Calculated properties

We ran r²SCAN+U on monoclinic Fr2NaMnO4 (space group P21/m, no. 11) and found that its ΔE_f is -1.77 eV atom⁻¹.

When tetragonal Sm2Au9In3 (space group P-4m2, no. 115) is calculated with r2SCAN meta-GGA, the ΔE_f is -0.53 eV atom⁻¹.